Calculated properties

crystal	space group	functional	result
LaMnAl11O19	P63mc	r2SCAN+U	hole mass (in the ab plane) 2.1 m_e
MgMo3S4	#2	DFT-r2SCAN	hole mass (at 16° from the normal to the bc plane) 1.3 m_e; hole mass (at 16° from c) 1.9 m_e; hole mass (at 26° from b) 2.7 m_e